formula, space group, theory, result
NiCu4, I4/m, BEEF-vdW, volume of the unit cell (Z = 2) 119.7 Å³
CoRh, Pnma, PBEsol, volume of the unit cell (Z = 4) 96.92 Å³
C₆H₇ClN₂O₃, P2₁/c, r2SCAN+rVV10, cell volume V 750.1 Å³; number of atoms in the cell 76
chalcopyrite NaPN₂, -, r2SCAN, cell volume V (Z = 4) 171.7 Å³
Ti₂Pd₃, C2/m, SG4, unit cell volume 149.1 Å³; number of atoms in the cell 10
Nb₂VSi₂, P4/mbm, r2SCAN+SOC, unit-cell volume 149.8 Å³; number of formula units Z 2; volume per atom 14.98 Å³
Pt₂SnPdSe₈, P1̄, rev-vdW-DF2, cell volume V 266.7 Å³; number of atoms in the cell 12; volume per atom 22.23 Å³
In₄Ga₃N₂As₅, R3m, PET-OMat-S (machine-learned potential), "unit cell volume (hexagonal axes, Z = 3) 974.7 Å³"
BaSr3Cl4F4, I4mm, SevenNet-0 (machine-learned potential), unit cell volume (24 atoms) 563.7 Å³
Si₂CGe, R3m, SevenNet-0 (machine-learned potential), "conventional cell volume (hexagonal axes, Z = 3) 177.6 Å³"
ScTiGe, P4/nmm, r2SCAN, conventional cell volume (6 atoms) 111.5 Å³
V₃AlN₂, P6₃/mmc, HSE06, unit cell volume (Z = 2) 125.0 Å³; volume per atom 10.42 Å³
TaIrCoZn, F4̄3m, PET-OMat-S (machine-learned potential), unit-cell volume (Z = 4) 229.2 Å³
CuCrZr₂Se₄, P3̄m1, r2SCAN+rVV10, unit cell volume (8 atoms) 153.7 Å³
ordered BiSbSe₁.₅S₁.₅, Pm, PET-MAD-S 1.6+D3(BJ) (machine-learned potential), unit-cell volume (10 atoms) 264.1 Å³; volume per atom 26.41 Å³
Pb2InO3F, P4/nmm, r2SCAN, conventional cell volume 225.8 Å³; number of atoms in the cell 14; volume per atom 16.13 Å³
CoNiPt₂Se₈, P1, rVV10, unit cell volume (24 atoms) 488.1 Å³
AlIn₃PAsSb₂, Cm, HSE06, unit-cell volume 470.0 Å³; number of formula units Z 2
LaNi₂Si₂, I4/mmm, r2SCAN, volume of the unit cell 162.8 Å³; number of formula units Z 2
SnO2, P6222, LDA, volume of the unit cell 195.8 Å³; number of atoms in the cell 9; volume per atom 21.75 Å³
Fe₄AlGe₃, Im3̄m, PBEsol, conventional cell volume (16 atoms) 182.4 Å³; volume per atom 11.40 Å³
CaNiRhAs2, I-4m2, r2SCAN, volume of the conventional unit cell 173.7 Å³; number of formula units Z 2; volume per atom 17.37 Å³
RbK₂I₃, P3̄m1, PBEsol, unit cell volume (Z = 1) 268.7 Å³
bcc Au, -, PBE+D3, cell volume V (2 atoms) 34.84 Å³